DFT results

Sc2Co3In [P63/mmc] by DFT (PBEsol) -> V/N 15.0 Å³ per atom
InTlSe [C2/m, monoclinic] by r2SCAN meta-GGA -> V/N 30.5 Å³ per atom